Simulation summary

With LDA, we obtain for orthorhombic ordered LaPdZn0.5Hg0.5Ga2 (C222) (remark: doubtful: it includes the strain energy of another functional's geometry) a ΔE_mix vs. I-4m2 LaPdZnGa2 and I-4m2 LaPdHgGa2 of -5.078 meV atom⁻¹.